PET-OMat-S (machine-learned potential) run on tetragonal InIr₂Ti (P4/mmm) finished: lowest optical phonon frequency at Γ (imaginary shown as negative) = 23.15 cm⁻¹
r²SCAN run on W2C (P-31m), dilute Ru solute (remark: it replaces W) finished: dissolution enthalpy under solute-saturated conditions = 0.62 eV, solute relaxation volume = -0.8 Å³ per solute atom
r2SCAN with spin–orbit coupling run on monoclinic BiInS₃ (P2₁/m), hole transport (remark: The undoped crystal's own electrons and holes change the coefficient by 10 μV/K or more up to 10¹⁸ per cm³ at 900 K, and the second set's often at heavier doping and lower temperature too. Those values hang on the gap, and on giving electrons and holes the same relaxation time. r2SCAN usually makes a gap too narrow. HSE06 gives these bands a gap of 1.39 eV) finished: peak τ-scaled power factor σS²/τ at 300 K = 23 ×10¹⁰ W/(m K² s), peak τ-scaled power factor σS²/τ at 600 K = 43 ×10¹⁰ W/(m K² s), peak τ-scaled power factor σS²/τ at 900 K = 58 ×10¹⁰ W/(m K² s)
r²SCAN run on orthorhombic Ag₅Al₅Ba₂ (Amm2) (remark: metallic, and in good metals electrons carry most of the heat) finished: Pugh ratio (K/G) = 1.80, compressional wave velocity = 4.26 km/s, transverse sound velocity = 2.41 km/s, Debye-averaged speed of sound = 2.68 km/s, Θ_D = 284 K, κ_min = 0.64 W m-1 K-1
r²SCAN run on monoclinic KNbO₈P₂ (C2/c) finished: electron effective mass m_n* (density of states) = 2.6 m0, conduction band effective density of states N_c at 300 K = 1.1e+20 cm^-3, energy separation between the two lowest conduction bands = 0.03 eV, m_h* = 17 m0, density of states effective mass of holes = 17 m0, valence-band effective DOS at 300 K = 1.8e+21 cm^-3
r²SCAN run on orthorhombic Ga₃NbRh₄ (Pmma) finished: average volume per atom = 14.2 A^3/atom
r²SCAN run on orthorhombic GeN₆Sr₇(100) (Pbcn), Sr-terminated, with Sr and N beneath finished: unoccupied surface-state depth (E_c − E_ss) = 1.03 eV, direction-averaged surface stress (tensile positive) = 0.9 N/m
r²SCAN run on tetragonal S₄Sc₈Sn (I4/m) finished: electronic density of states at the Fermi level N(E_F) = 0.42 per eV per atom